Within r2SCAN, hexagonal Y3Ir2AuZn3 in P-62m, hexagonal is found to have a density of electronic states at εF of 0.50 per eV per atom.
orthorhombic Zr3BTe in Cmcm, orthorhombic was studied in r2SCAN, where its density of electronic states at εF equals 0.39 per eV per atom.
orthorhombic Sc5TiNi6 in Immm, orthorhombic was studied in r2SCAN, where its density of electronic states at εF equals 0.76 per eV per atom.
Within r2SCAN, tetragonal AgAuO2 in I4122, tetragonal is found to have a density of electronic states at εF of 0.14 per eV per atom.
Ag2RhF6 in P21/c was studied in r2SCAN, where its density of electronic states at εF equals 0.45 per eV per atom.
hexagonal Y7Au3 in P63mc, hexagonal was studied in r2SCAN, where its density of electronic states at εF equals 0.88 per eV per atom.
monoclinic SrCa3Au in P21/m, monoclinic was studied in r2SCAN, where its density of electronic states at εF equals 0.76 per eV per atom.
Within r2SCAN+rVV10, orthorhombic RuI2Br in Amm2, orthorhombic is found to have a density of electronic states at εF of 0.14 per eV per atom.
Within r2SCAN, cubic Ni2Zn3Ge in Fd-3m, cubic is found to have a density of electronic states at εF of 0.32 per eV per atom.
rhombohedral Y2Mg15Zn2 in R-3m, rhombohedral was studied in r2SCAN, where its density of electronic states at εF equals 0.38 per eV per atom.
Within r2SCAN, La6RhIr in P-31c is found to have a density of electronic states at εF of 1.19 per eV per atom.
trigonal Ba2SrAu3 in P-3m1, trigonal was studied in r2SCAN, where its density of electronic states at εF equals 0.72 per eV per atom.
Within r2SCAN, orthorhombic InGa5 in Cmmm, orthorhombic is found to have a density of electronic states at εF of 0.34 per eV per atom.
cubic NiIrZnSn in F-43m, cubic was studied in r2SCAN, where its density of electronic states at εF equals 0.58 per eV per atom.
Within r2SCAN, rhombohedral Ti2InN in R-3m, rhombohedral is found to have a density of electronic states at εF of 0.59 per eV per atom.
Cs4AcPa3O12 in Im-3m was studied in r2SCAN, where its density of electronic states at εF equals 0.44 per eV per atom.
tetragonal TiPdAl5 in P4/mmm, tetragonal was studied in r2SCAN, where its density of electronic states at εF equals 0.43 per eV per atom.
monoclinic In4GaSn in C2/m, monoclinic was studied in r2SCAN, where its density of electronic states at εF equals 0.42 per eV per atom.
Nb2Mo8Ga in C2/m was studied in r2SCAN, where its density of electronic states at εF equals 0.64 per eV per atom.
monoclinic IrCuZn in C2/m, monoclinic was studied in r2SCAN, where its density of electronic states at εF equals 0.38 per eV per atom.
Within r2SCAN, tetragonal VW2Cr in P4/mmm, tetragonal is found to have a density of electronic states at εF of 0.45 per eV per atom.
Sc2Ni2Zn in C2/c was studied in r2SCAN, where its density of electronic states at εF equals 0.64 per eV per atom.
Within r2SCAN, TiCrAl6 in P4/mmm is found to have a density of electronic states at εF of 0.30 per eV per atom.
Within r2SCAN, tetragonal Ti10CoSb5 in I422, tetragonal is found to have a density of electronic states at εF of 0.76 per eV per atom.
Within r2SCAN, tetragonal TiCuSi2 in I4/mmm, tetragonal is found to have a density of electronic states at εF of 0.35 per eV per atom.
ZrPd2Zn3 in P6/mmm was studied in r2SCAN, where its density of electronic states at εF equals 0.60 per eV per atom.
orthorhombic Hf2AuC in Cmcm, orthorhombic was studied in r2SCAN, where its density of electronic states at εF equals 0.50 per eV per atom.
Mn4InGaC2 in P-6m2 was studied in r2SCAN, where its density of electronic states at εF equals 0.36 per eV per atom.
Within r2SCAN, tetragonal MgCuGa5 in P4/mmm, tetragonal is found to have a density of electronic states at εF of 0.32 per eV per atom.
Within r2SCAN, HfNbC in Pmn21 is found to have a density of electronic states at εF of 0.35 per eV per atom.
LaYCo2Ga2 in P-3m1 was studied in r2SCAN, where its density of electronic states at εF equals 0.87 per eV per atom.
orthorhombic Ag2Ga3Sn in Cmcm, orthorhombic was studied in r2SCAN, where its density of electronic states at εF equals 0.34 per eV per atom.